## Co3P2Pr (Pmmn)
DFT (r2SCAN) results
energy above the convex hull: 47 meV atom⁻¹
DOS at the Fermi level: 0.49 per eV per atom
Sommerfeld parameter γ from the bare DOS at E$_F$: 6.96 mJ/(mol K²)
mass density: 7.58 g/cm³
total moment (4f moments not included): 1.3 μB per formula unit

## Pd$_3$Sn$_2$Ge (P2$_1$/m, monoclinic)
DFT (r2SCAN) results
energy above the convex hull: 63 meV atom⁻¹
cohesive energy: 4.20 eV/atom
DOS at the Fermi level: 0.32 per eV per atom
Sommerfeld parameter γ from the bare DOS at E$_F$: 4.44 mJ/(mol K²)
mass density: 9.46 g/cm³
formation energy E$_f$ calculated with spin–orbit coupling (SOC): -0.407 eV/atom

## Zr$_2$CoPt (Pmc2$_1$, orthorhombic)
DFT (r2SCAN) results
energy above the convex hull: 73 meV atom⁻¹
cohesive energy: 6.14 eV/atom
DOS at the Fermi level: 0.79 per eV per atom
Sommerfeld parameter γ from the bare DOS at E$_F$: 7.40 mJ/(mol K²)
mass density: 10.17 g/cm³
formation energy E$_f$ calculated with spin–orbit coupling (SOC): -0.689 eV/atom

## BaAg2GaS4 (I222)
DFT (r2SCAN) results
energy above the convex hull: 7 meV atom⁻¹
cohesive energy: 3.78 eV/atom
DOS at the Fermi level: 0.43 per eV per atom
Sommerfeld parameter γ from the bare DOS at E$_F$: 8.08 mJ/(mol K²)
mass density: 4.97 g/cm³

## Sc2NiAg (P4/mmm)
DFT (r2SCAN) results
energy above the convex hull: 68 meV atom⁻¹
cohesive energy: 4.19 eV/atom
DOS at the Fermi level: 0.74 per eV per atom
Sommerfeld parameter γ from the bare DOS at E$_F$: 6.96 mJ/(mol K²)
mass density: 5.98 g/cm³

## Hf$_3$Mo$_2$Pt (P$\bar{3}$m1, trigonal)
DFT (r2SCAN) results
energy above the convex hull: 64 meV atom⁻¹
cohesive energy: 6.45 eV/atom
DOS at the Fermi level: 0.72 per eV per atom
Sommerfeld parameter γ from the bare DOS at E$_F$: 10.14 mJ/(mol K²)
mass density: 14.26 g/cm³
formation energy E$_f$ calculated with spin–orbit coupling (SOC): -0.449 eV/atom

## Li$_4$(O$_2$)$_3$ (Cc, monoclinic)
DFT (r2SCAN) results
energy above the convex hull: 90 meV atom⁻¹
cohesive energy: 3.47 eV/atom
DOS at the Fermi level: 0.30 per eV per atom
Sommerfeld parameter γ from the bare DOS at E$_F$: 7.0 mJ/(mol K²)
mass density: 2.22 g/cm³

## BaCa2YPt (P4/mmm)
DFT (r2SCAN) results
energy above the convex hull: 78 meV atom⁻¹
cohesive energy: 3.68 eV/atom
DOS at the Fermi level: 0.70 per eV per atom
Sommerfeld parameter γ from the bare DOS at E$_F$: 8.30 mJ/(mol K²)
mass density: 4.49 g/cm³
formation energy E$_f$ calculated with spin–orbit coupling (SOC): -0.464 eV/atom

## PbMnIn4S8 (R3m)
DFT (r2SCAN) results
energy above the convex hull: 85 meV atom⁻¹
cohesive energy: 3.54 eV/atom
DOS at the Fermi level: 0.11 per eV per atom
Sommerfeld parameter γ from the bare DOS at E$_F$: 3.5 mJ/(mol K²)
mass density: 4.84 g/cm³
formation energy E$_f$ calculated with spin–orbit coupling (SOC): -0.718 eV/atom

## SrAgIn$_4$ (Cmcm, orthorhombic)
DFT (r2SCAN) results
energy above the convex hull: 6 meV atom⁻¹
cohesive energy: 2.73 eV/atom
DOS at the Fermi level: 0.30 per eV per atom
Sommerfeld parameter γ from the bare DOS at E$_F$: 4.26 mJ/(mol K²)
mass density: 7.00 g/cm³

## Ca$_2$HfTaP$_4$ (P2/m, monoclinic)
DFT (r2SCAN) results
energy above the convex hull: 54 meV atom⁻¹
cohesive energy: 5.25 eV/atom
DOS at the Fermi level: 0.27 per eV per atom
Sommerfeld parameter γ from the bare DOS at E$_F$: 5.12 mJ/(mol K²)
mass density: 5.85 g/cm³
formation energy E$_f$ calculated with spin–orbit coupling (SOC): -1.248 eV/atom

## Sr$_2$Ni$_3$Zn$_2$ (C2/m, monoclinic)
DFT (r2SCAN) results
energy above the convex hull: 55 meV atom⁻¹
cohesive energy: 3.05 eV/atom
DOS at the Fermi level: 0.55 per eV per atom
Sommerfeld parameter γ from the bare DOS at E$_F$: 9.10 mJ/(mol K²)
mass density: 5.51 g/cm³

## Sr$_2$Ag$_4$In$_3$Al (P$\bar{4}$m2, tetragonal)
DFT (r2SCAN) results
energy above the convex hull: 68 meV atom⁻¹
cohesive energy: 2.88 eV/atom
DOS at the Fermi level: 0.53 per eV per atom
Sommerfeld parameter γ from the bare DOS at E$_F$: 12.6 mJ/(mol K²)
mass density: 6.62 g/cm³

## Ca$_3$Pd$_2$Ag$_2$ (Cmmm, orthorhombic)
DFT (r2SCAN) results
energy above the convex hull: 71 meV atom⁻¹
cohesive energy: 3.34 eV/atom
DOS at the Fermi level: 0.42 per eV per atom
Sommerfeld parameter γ from the bare DOS at E$_F$: 7.00 mJ/(mol K²)
mass density: 5.61 g/cm³

## YMg$_2$Pd$_5$ (I4/mmm, tetragonal)
DFT (r2SCAN) results
energy above the convex hull: 24 meV atom⁻¹
cohesive energy: 4.28 eV/atom
DOS at the Fermi level: 0.28 per eV per atom
Sommerfeld parameter γ from the bare DOS at E$_F$: 5.36 mJ/(mol K²)
mass density: 8.45 g/cm³

## CaLaMgGa (F$\bar{4}$3m, cubic)
DFT (r2SCAN) results
energy above the convex hull: 79 meV atom⁻¹
cohesive energy: 2.99 eV/atom
DOS at the Fermi level: 0.41 per eV per atom
Sommerfeld parameter γ from the bare DOS at E$_F$: 3.88 mJ/(mol K²)
mass density: 4.07 g/cm³